Calculated properties

## LaMgIrO₆ (P312, no. 149)
DFT (r2SCAN) results
total magnetic moment: 2.00 μB per formula unit

## NaCr₃O₈ (C2/m, no. 12)
r2SCAN+U results
total magnetic moment: 0.00 μB per formula unit

## Hf₈Cd₂Al₂N₅ (P3m1, no. 156)
DFT (r2SCAN) results
total magnetic moment: 0.00 μB per formula unit

## ZnMoN₂ (P6₃mc, no. 186)
DFT (r2SCAN) results
total magnetic moment: 0.00 μB per formula unit

## PtAlO₄ (I4₁md, no. 109)
DFT (r2SCAN) results
total magnetic moment: 1.00 μB per formula unit

## beta-Fe₂PO₅
SCAN results
total magnetic moment: 0.00 μB per formula unit

## Ti2Co (I4/mmm)
HSE03 results
total magnetic moment: 0.53 μB per formula unit

## Fe₆Zn₂CSe (P4/mmm, no. 123)
DFT-PBEsol results
remark: another spin order may be lower
total magnetic moment: 11.52 μB per formula unit

## Zn₂CrGe₂ (Imm2, no. 44)
BLYP results
remark: doubtful: it relaxed to a cell whose proportions differ from the given one's by over 8%; another spin order may be lower
total magnetic moment: 3.58 μB per formula unit

## CsYCdS₃ (Cmcm, no. 63)
r2SCAN+rVV10 results
total magnetic moment: 0.00 μB per formula unit

## Sn₄FeAl₂O (P3̄m1, no. 164)
DFT (LDA) results
remark: another spin order may be lower
total magnetic moment: 1.79 μB per formula unit

## Fe₂As₂O₇ (C2/m, no. 12)
TASK results
remark: another spin order may be lower
total magnetic moment: 8.04 μB per formula unit

## AgMnO2 (P2/c)
DFT-PBEsol results
total magnetic moment: 0.00 μB per formula unit

## Pm2SnI2 (R-3m)
vdW-DF3-opt2 results
remark: 4f moments left out
total magnetic moment: 0.00 μB per formula unit

## Ca₂MnF₆ (Cmce, no. 64)
PBE+U results
total magnetic moment: 0.00 μB per formula unit

## Fe4Co3PtB4 (Amm2)
vdW-DF-cx results
remark: another spin order may be lower
total magnetic moment: 10.73 μB per formula unit